Simulation summary

At the DFT-r2SCAN level, HfNbB₄ in Cmcm shows a net spin moment of 0.00 μB per atom.